HSE06+D3(BJ) predicts that C₂H₁₂F₆N₂Si (C2/c) has a conventional cell volume (92 atoms) of 857.4 Å³.
revPBE+D3 predicts that cubic perovskite CsCaCl3 (Pm-3m) has a conventional cell volume of 160.2 Å³, a number of formula units Z of 1 and a volume per atom of 32.04 Å³.
DFT-r2SCAN gives B₃Ba₄KN₆ (Im3̄m) a conventional cell volume of 521.6 Å³ and a number of formula units Z of 2.
DFT-r2SCAN gives BaNNi (P4₂/mmc) a conventional cell volume of 111.3 Å³ and a number of atoms in the cell of 6.
DFT (LDA) gives C₂MoTa (P3m1) a conventional cell volume of 97.26 Å³, a number of atoms in the cell of 8 and a volume per atom of 12.16 Å³.
SevenNet-l3i5 (machine-learned potential) predicts that La2STeH2 (P-3m1) has a conventional cell volume of 122.5 Å³ and a number of atoms in the cell of 6.
DFT-PBEsol predicts that Mo₃Pt₂Ta₃ (R32) has a conventional cell volume (hexagonal axes, 24 atoms) of 385.8 Å³ and a volume per atom of 16.08 Å³.
DFT-HSE06 predicts that CrGe₆NbTa₄ (P2/m) has a conventional cell volume of 212.4 Å³, a number of atoms in the cell of 12 and a volume per atom of 17.70 Å³.
r2SCAN+rVV10 gives Cs₃Pt₂ (R3̄) a conventional cell volume (hexagonal axes) of 1769 Å³ and a number of atoms in the cell of 45.
PET-OMat-S (machine-learned potential) gives Ge5Sn3 (P3m1) a conventional cell volume of 228.3 Å³, a number of formula units Z of 1 and a volume per atom of 28.53 Å³.
SevenNet-l3i5 (machine-learned potential) predicts that GaGeIO₆ (P312) has a conventional cell volume (9 atoms) of 112.3 Å³ and a volume per atom of 12.48 Å³.
DFT-PBEsol predicts that antifluorite Na₂Se has a conventional cell volume of 309.1 Å³, a number of formula units Z of 4 and a volume per atom of 25.76 Å³.
DFT-r2SCAN predicts that V2Cl (C222) has a conventional cell volume (6 atoms) of 90.07 Å³ and a volume per atom of 15.01 Å³.
HISS gives Fe₃HfRu₃Si₃Zr₂ (Imm2) a conventional cell volume (Z = 2) of 326.8 Å³ and a volume per atom of 13.62 Å³.
DFT-r2SCAN gives NbO₄Tl (P2/c) a conventional cell volume (12 atoms) of 154.0 Å³.
DFT-PBE gives Li3PSeS3 (Cm) a conventional cell volume (Z = 2) of 333.4 Å³ and a volume per atom of 20.83 Å³.
DFT-PBE predicts that C₃HfTi₂ (C2/m) has a conventional cell volume (Z = 4) of 265.2 Å³.
PET-OMAD-S (machine-learned potential) gives Ag₂In₂Se₃Te₃Zn₂ (P1) a conventional cell volume of 340.3 Å³ and a number of atoms in the cell of 12.
DFT-HSE06 predicts that wurtzite MgSe has a conventional cell volume (Z = 2) of 105.6 Å³.
AM05 gives HfN₂W (Cm) a conventional cell volume of 255.8 Å³ and a number of formula units Z of 6.
DFT-r2SCAN predicts that Mn4Al (P21/m) has a conventional cell volume of 144.9 Å³, a number of formula units Z of 2 and a volume per atom of 14.49 Å³.
SOGGA predicts that CaLiPdZn (R3m) has a conventional cell volume (hexagonal axes, Z = 3) of 235.9 Å³.
DFT-r2SCAN gives Li₄MoO₄ (Cmcm) a conventional cell volume (36 atoms) of 367.9 Å³ and a volume per atom of 10.22 Å³.
r2SCAN+U gives FeLiO₂ (Fd3̄m) a conventional cell volume of 584.3 Å³ and a number of atoms in the cell of 64.
DFT-r2SCAN predicts that Cu₃PdZr₄ (Pmm2) has a conventional cell volume of 143.4 Å³ and a number of formula units Z of 1.
r2SCAN+D3(BJ)-ATM gives CN₂VW₂ (C2) a conventional cell volume of 116.1 Å³ and a number of formula units Z of 2.
PET-MAD-S 1.6 (machine-learned potential) gives BaCd₂F₆ (Immm) a conventional cell volume of 270.4 Å³ and a number of atoms in the cell of 18.
DFT (LDA) predicts that C₄Ti₃V₃ (P3m1) has a conventional cell volume of 108.0 Å³, a number of atoms in the cell of 10 and a volume per atom of 10.80 Å³.
r2SCAN+D4 gives ordered Mg₀.₄Cd₀.₆S (I4̄m2) a conventional cell volume of 479.9 Å³, a number of atoms in the cell of 20 and a volume per atom of 23.99 Å³.
PET-OMat-S (machine-learned potential) predicts that Si₆Ta₂W (C222) has a conventional cell volume of 257.9 Å³, a number of atoms in the cell of 18 and a volume per atom of 14.33 Å³.
DFT-r2SCAN predicts that AlNb (P2₁/m) has a conventional cell volume of 66.88 Å³, a number of atoms in the cell of 4 and a volume per atom of 16.72 Å³.
DFT-r2SCAN predicts that Ag₄In₄Sr (P4/nbm) has a conventional cell volume (18 atoms) of 443.0 Å³.